Task: estimate the PBEsol result for Ti3Nb3Ta2C6 in #6.
Answer: V/N 11.9 Å3/atom

Q: What does HSE06 give for CdY2ScC in #123?
A: The heat of formation is -0.51 eV atom⁻¹.

Task: estimate the r²SCAN+rVV10 with HSE06 band edges result for the phosphorene/PtTeS vdW heterojunction (remark: unreliable, as it has next to no gap; this method failed a lab check: barrier for holes).
Answer: VBO (PtTeS relative to phosphorene) -0.838 eV

Q: What does r²SCAN+D3(BJ) give for YClIBr in #5?
A: The maximum zone-centre vibrational frequency of the computational cell is 258.9 cm-1 and the mixing enthalpy with respect to C2/m YClBr2 and C2/m YClI2 is 2.837 meV atom⁻¹.

Q: What does r2SCAN give for the (001) surface of BaMg2Pt in Cmcm (ending in Mg over BaPt)?
A: The scalar surface stress ½ Tr f (positive if tensile) is 0.8 N/m.

Q: What does HSE06+SOC give for Si0.625Ge0.28125Sn0.09375/Si0.65625Ge0.34375 on Si0.75Ge0.25(001)?
A: The CBO (Si0.65625Ge0.34375 relative to Si0.625Ge0.28125Sn0.09375) is 0.0437 eV, the VBO (Si0.625Ge0.28125Sn0.09375 relative to Si0.65625Ge0.34375) is 0.241 eV, the calculated band gap E_g of Si0.625Ge0.28125Sn0.09375 is 0.712 eV and the calculated band gap E_g of Si0.65625Ge0.34375 is 0.996 eV.

Q: What does r2SCAN give for ScMg2Ru in #71?
A: The ε′(633 nm) is 0.94 and the imaginary relative permittivity (2nk) at 633 nm is 21.

Task: estimate the r²SCAN+SOC result for PtSnO4 in Cmmm.
Answer: valence-band spin splitting Δ_v 0.00 meV, α (VB spin splitting) 0.00 eV Å, SOC-induced conduction-band spin splitting 0.00 meV and linear spin-splitting coefficient of the conduction band 0.00 eV Å

Task: estimate the r²SCAN+U and HSE06 result for bavsiite (BaVSi2O7).
Answer: clamped-ion dielectric permittivity ε(∞) 3.04, phonon contribution to the static permittivity 7.80, index of refraction 1.74, double refraction 0.017, below-gap reflectance 0.073 and electronic part of the polarisability (α_el) 13.8 Å³ per formula unit
As measured, BaVSi2O7 (suzukiite) has a refractive index of 1.739 (at 589 nm, single value).

Q: What does r2SCAN give for Sc2BiSe (10-12) in #194?
A: The WF is 3.04 eV.

Q: What does HSE06 give for Pb5CdSeTe5 in P3m1?
A: The heat of formation is -0.47 eV atom⁻¹.

Q: What does r²SCAN+rVV10 give for C17H16N2 in #80?
A: The average electron effective mass is 18.00 m₀.